{"compound": "B₂AsP", "space_group": "#115", "method": "PET-OMat-S (machine-learned potential)", "unit cell volume (4 atoms) [Å³]": 51.35, "volume per atom [Å³]": 12.84}
{"compound": "CaScPt₂Ga₂", "space_group": "#164", "method": "r2SCAN meta-GGA", "unit cell volume (6 atoms) [Å³]": 116.0}
{"compound": "β′-AgCd", "method": "SCAN", "unit cell volume [Å³]": 36.94, "number of formula units Z": 1}
{"compound": "CsRhF6", "space_group": "R-3", "method": "HISS", "unit cell volume (hexagonal axes, Z = 3) [Å³]": 455.6}